First-principles data

According to r²SCAN, Ta2Li2O3F6 (P3121) has an electron density of states mass of 8.8 m_e, an effective density of conduction states at 300 K of 6.6e+20 per cm³, a distance to the next conduction band of 0.00 eV, a hole mass of 2.3 m_e, a hole density of states mass of 4.0 m_e and an effective density of valence states at 300 K of 2e+20 per cm³.
According to r²SCAN, TlCsF3 (Fm-3m) has an electron density of states mass of 1.8 m_e, an effective density of conduction states at 300 K of 6e+19 per cm³, a distance to the next conduction band of 3.27 eV, a hole mass of 1.0 m_e, a hole density of states mass of 3.7 m_e and an effective density of valence states at 300 K of 1.8e+20 per cm³.
At the r²SCAN+rVV10 level, C14H8Br2F2O2 (P21/c) shows an electron density of states mass of 5.2 m_e, an effective density of conduction states at 300 K of 3e+20 per cm³, a distance to the next conduction band of 0.00 eV, a hole mass of 13 m_e, a hole density of states mass of 11 m_e and an effective density of valence states at 300 K of 8.6e+20 per cm³.
According to r²SCAN+rVV10, C4H18B2P2 (P21/c) has an electron density of states mass of 2.4 m_e, an effective density of conduction states at 300 K of 9.5e+19 per cm³, a distance to the next conduction band of 0.00 eV, a hole mass of 5.3 m_e, a hole density of states mass of 9.9 m_e and an effective density of valence states at 300 K of 7.8e+20 per cm³.
According to r²SCAN+rVV10, SrEuCl4 (P4/mmm) has an electron density of states mass of 0.50 m_e, an effective density of conduction states at 300 K of 9e+18 per cm³, a distance to the next conduction band of its spin of 0.07 eV, a distance to the conduction bottom of the other spin of 0.38 eV, a hole density of states mass of 17 m_e and an effective density of valence states at 300 K of 1.8e+21 per cm³.
According to r²SCAN+rVV10, Ge4As2Te7 (R-3m) has an electron density of states mass of 1.1 m_e, an effective density of conduction states at 300 K of 2.9e+19 per cm³, a distance to the next conduction band of 0.00 eV, a hole mass of 0.13 m_e, a hole density of states mass of 0.19 m_e and an effective density of valence states at 300 K of 2e+18 per cm³.
According to r²SCAN, K2CaSe2O6 (R-3m) has an electron density of states mass of 7.9 m_e, an effective density of conduction states at 300 K of 5.6e+20 per cm³, a distance to the next conduction band of 0.32 eV, a hole mass of 5.4 m_e, a hole density of states mass of 13 m_e and an effective density of valence states at 300 K of 1.2e+21 per cm³.
At the r²SCAN+rVV10 level, Ba5Bi2OSe (P4/mmm) shows an electron density of states mass of 0.33 m_e, an effective density of conduction states at 300 K of 4.7e+18 per cm³, a distance to the next conduction band of 0.27 eV, a hole mass of 0.31 m_e, a hole density of states mass of 0.75 m_e and an effective density of valence states at 300 K of 1.6e+19 per cm³.